Simulation summary

Formula & Symmetry & System & Method & Result \\
\hline
Ba4Nb2O9 & P63/m, hexagonal & Ba 3d5/2 level & HSE & electron binding energy with the valence band edge E_v taken as zero 773.36 eV \\
La2Li3AlGe4 & P-4m2, tetragonal & - & WC & D(E) averaged from about 0.2 eV below to about 0.2 eV above E_F 0.123 states/eV per atom \\